Calculated properties

[r2SCAN+rVV10] Ba3Pt2As4 [#12]: σ_abs/V for a small spherical nanoparticle in water at λ = 400–700 nm = 13 μm²/μm³, σ_abs/V for a small spherical nanoparticle in water at λ = 700–1350 nm = 4.0 μm²/μm³
[r2SCAN] Y6SbP2Se3 [C2/m]: σ_abs/V for a small spherical nanoparticle in water at λ = 400–700 nm = 11 μm²/μm³, σ_abs/V for a small spherical nanoparticle in water at λ = 700–1350 nm = 21 μm²/μm³
[r2SCAN+rVV10] Li2PdCl5 [#63]: σ_abs/V for a small spherical nanoparticle in water at λ = 400–700 nm = 19 μm²/μm³, σ_abs/V for a small spherical nanoparticle in water at λ = 700–1350 nm = 15 μm²/μm³
[r2SCAN] BaPt2Ga [Pmmn]: σ_abs/V for a small spherical nanoparticle in water at λ = 400–700 nm = 20 μm²/μm³, σ_abs/V for a small spherical nanoparticle in water at λ = 700–1350 nm = 4.7 μm²/μm³
[r2SCAN] Sr2Sn3 [#71]: σ_abs/V for a small spherical nanoparticle in water at λ = 400–700 nm = 16 μm²/μm³, σ_abs/V for a small spherical nanoparticle in water at λ = 700–1350 nm = 5.1 μm²/μm³
[r2SCAN+rVV10] In4Sb3As [#215]: σ_abs/V for a small spherical nanoparticle in water at λ = 400–700 nm = 8.4 μm²/μm³, σ_abs/V for a small spherical nanoparticle in water at λ = 700–1350 nm = 1.7 μm²/μm³
[r2SCAN] Hf5Co2Pt [#140]: σ_abs/V for a small spherical nanoparticle in water at λ = 400–700 nm = 14 μm²/μm³, σ_abs/V for a small spherical nanoparticle in water at λ = 700–1350 nm = 4.4 μm²/μm³
[r2SCAN+rVV10] Y5IrTe4 [I4/mmm]: σ_abs/V for a small spherical nanoparticle in water at λ = 400–700 nm = 9.2 μm²/μm³, σ_abs/V for a small spherical nanoparticle in water at λ = 700–1350 nm = 14 μm²/μm³
[r2SCAN] PtCu9Au2 [#123]: σ_abs/V for a small spherical nanoparticle in water at λ = 400–700 nm = 23 μm²/μm³, σ_abs/V for a small spherical nanoparticle in water at λ = 700–1350 nm = 3.1 μm²/μm³
[r2SCAN] Cu5Au6Si [#71]: σ_abs/V for a small spherical nanoparticle in water at λ = 400–700 nm = 27 μm²/μm³, σ_abs/V for a small spherical nanoparticle in water at λ = 700–1350 nm = 1.9 μm²/μm³
[r2SCAN] Mg4Pd15Bi [#123]: σ_abs/V for a small spherical nanoparticle in water at λ = 400–700 nm = 16 μm²/μm³, σ_abs/V for a small spherical nanoparticle in water at λ = 700–1350 nm = 5.0 μm²/μm³
[r2SCAN] La2Cu3Zn2 [#12]: σ_abs/V for a small spherical nanoparticle in water at λ = 400–700 nm = 24 μm²/μm³, σ_abs/V for a small spherical nanoparticle in water at λ = 700–1350 nm = 4.7 μm²/μm³
[r2SCAN] Ta4CoZn [#124]: σ_abs/V for a small spherical nanoparticle in water at λ = 400–700 nm = 13 μm²/μm³, σ_abs/V for a small spherical nanoparticle in water at λ = 700–1350 nm = 4.4 μm²/μm³
[r2SCAN] Bi2ZnO6 [#136]: σ_abs/V for a small spherical nanoparticle in water at λ = 400–700 nm = 8.6 μm²/μm³, σ_abs/V for a small spherical nanoparticle in water at λ = 700–1350 nm = 3.4 μm²/μm³
[r2SCAN] TiNiZnIn [#216]: σ_abs/V for a small spherical nanoparticle in water at λ = 400–700 nm = 11 μm²/μm³, σ_abs/V for a small spherical nanoparticle in water at λ = 700–1350 nm = 5.9 μm²/μm³
[r2SCAN] La4Ni2Cu5 [#10]: σ_abs/V for a small spherical nanoparticle in water at λ = 400–700 nm = 19 μm²/μm³, σ_abs/V for a small spherical nanoparticle in water at λ = 700–1350 nm = 5.4 μm²/μm³
[r2SCAN] Ir4PdGa5 [P4/mmm]: σ_abs/V for a small spherical nanoparticle in water at λ = 400–700 nm = 18 μm²/μm³, σ_abs/V for a small spherical nanoparticle in water at λ = 700–1350 nm = 6.1 μm²/μm³
[r2SCAN] FeCoIr3 [#160]: σ_abs/V for a small spherical nanoparticle in water at λ = 400–700 nm = 9.9 μm²/μm³, σ_abs/V for a small spherical nanoparticle in water at λ = 700–1350 nm = 2.1 μm²/μm³
[r2SCAN] Mg8Rh2Bi3 [#65]: σ_abs/V for a small spherical nanoparticle in water at λ = 400–700 nm = 17 μm²/μm³, σ_abs/V for a small spherical nanoparticle in water at λ = 700–1350 nm = 5.2 μm²/μm³
[r2SCAN] Ni2AuGa [P4/mmm]: σ_abs/V for a small spherical nanoparticle in water at λ = 400–700 nm = 17 μm²/μm³, σ_abs/V for a small spherical nanoparticle in water at λ = 700–1350 nm = 3.0 μm²/μm³
[r2SCAN] La3Ni4Sn2 [#12]: σ_abs/V for a small spherical nanoparticle in water at λ = 400–700 nm = 17 μm²/μm³, σ_abs/V for a small spherical nanoparticle in water at λ = 700–1350 nm = 5.5 μm²/μm³
[r2SCAN+rVV10] Ba2La2Bi2P [#139]: σ_abs/V for a small spherical nanoparticle in water at λ = 400–700 nm = 13 μm²/μm³, σ_abs/V for a small spherical nanoparticle in water at λ = 700–1350 nm = 4.4 μm²/μm³
[r2SCAN] Ta3CSb [Cmcm]: σ_abs/V for a small spherical nanoparticle in water at λ = 400–700 nm = 13 μm²/μm³, σ_abs/V for a small spherical nanoparticle in water at λ = 700–1350 nm = 5.0 μm²/μm³
[r2SCAN] Sc3Au2Ga3 [#63]: σ_abs/V for a small spherical nanoparticle in water at λ = 400–700 nm = 18 μm²/μm³, σ_abs/V for a small spherical nanoparticle in water at λ = 700–1350 nm = 6.0 μm²/μm³
[r2SCAN] Ce2Ru2Pb [#65]: σ_abs/V for a small spherical nanoparticle in water at λ = 400–700 nm = 9.9 μm²/μm³, σ_abs/V for a small spherical nanoparticle in water at λ = 700–1350 nm = 3.2 μm²/μm³
[r2SCAN] La5Rh2Pt2 [#64]: σ_abs/V for a small spherical nanoparticle in water at λ = 400–700 nm = 16 μm²/μm³, σ_abs/V for a small spherical nanoparticle in water at λ = 700–1350 nm = 4.8 μm²/μm³
[r2SCAN] C15b AuBe5: σ_abs/V for a small spherical nanoparticle in water at λ = 400–700 nm = 8.5 μm²/μm³, σ_abs/V for a small spherical nanoparticle in water at λ = 700–1350 nm = 12 μm²/μm³
[r2SCAN] MgCu2Zn3 [#194]: σ_abs/V for a small spherical nanoparticle in water at λ = 400–700 nm = 9.8 μm²/μm³, σ_abs/V for a small spherical nanoparticle in water at λ = 700–1350 nm = 2.7 μm²/μm³
[r2SCAN] Sc5Mg4Pt4 [#87]: σ_abs/V for a small spherical nanoparticle in water at λ = 400–700 nm = 21 μm²/μm³, σ_abs/V for a small spherical nanoparticle in water at λ = 700–1350 nm = 5.9 μm²/μm³
[r2SCAN] Sr5Pd2Zn5 [#12]: σ_abs/V for a small spherical nanoparticle in water at λ = 400–700 nm = 36 μm²/μm³, σ_abs/V for a small spherical nanoparticle in water at λ = 700–1350 nm = 5.7 μm²/μm³
[r2SCAN] BaScIn [P4/nmm]: σ_abs/V for a small spherical nanoparticle in water at λ = 400–700 nm = 21 μm²/μm³, σ_abs/V for a small spherical nanoparticle in water at λ = 700–1350 nm = 5.8 μm²/μm³
[r2SCAN] Ag2HfSn [#123]: σ_abs/V for a small spherical nanoparticle in water at λ = 400–700 nm = 14 μm²/μm³, σ_abs/V for a small spherical nanoparticle in water at λ = 700–1350 nm = 7.1 μm²/μm³